DFT-HSE06 gives Ta on Hf's site next to a vacancy of Zr in HfZrO4 (Pc) (an ordered alloy) (remark: the host may rearrange around Ta_Hf–v_Zr(0); Ta_Hf–v_Zr can rearrange into a lower defect) a total spin moment for q = 0 of 1 μ_B. DFT-HSE06 gives Cs3 Ir1 K2 O6 (C2/m) a calculated min. direct gap of 0.97 eV.